Calculations on Hf2Cr2C3 in #12 with r2SCAN (remark: metallic, and in good metals electrons carry most of the heat) yield a Pugh's ratio B/G of 1.31, a longitudinal wave velocity of 6.19 km s⁻¹, a shear-wave speed c_s of 3.80 km s⁻¹, an average sound velocity of 4.20 km s⁻¹, a Debye temperature of 549 K and a glass limit of κ_lat of 1.5 W/mK.